First-principles data

Q: What does hybrid DFT (HSE06) give for La5InS4 in I4/m?
A: The calculated band-gap energy (incl. SOC) is 0.00 eV.

Q: What does DFT (r2SCAN) give for a random solid solution of MgGexSi1−xAs2 (x = 0.125) in #122?
A: The average Ge–As nearest-neighbor distance is 2.43 Å and the average Si–As nearest-neighbor distance is 2.36 Å.

Q: What does r²SCAN+rVV10 give for rhombohedral BrCaPZn in #166?
A: The energy separation between the two highest valence bands is 0.00 eV.

Task: estimate the DFT (r2SCAN) result for BiZrSi2O8 in I-4m2.
Answer: real dielectric function ε1(633 nm) 3.6 and imaginary part of the dielectric function at 633 nm 1.1